Computed values

crystal; symmetry; case; method; remark; result
hexagonal La2O3; P-3m1; interstitial H next to interstitial O; HSE06; -; "E_bind for EF = Ev + Eg/2 (positive if bound) 0.90 eV; E_bind for neutral defects (positive if bound) 2.61 eV"
α-Al2O3; R-3c; C on Al's site next to Ca on Al's site; r2SCAN; "C_Al–Ca_Al(-4) has rearranged away from the named sites; the host may rearrange around C_Al–Ca_Al(-4); C_Al–Ca_Al(-4) may not be converged; the host may rearrange around C_Al(-3)"; E_bind for C_Al (q = -3) + Ca_Al (q = -1) ⇌ (C_Al–Ca_Al) (q = -4) (positive if bound) -1.00 eV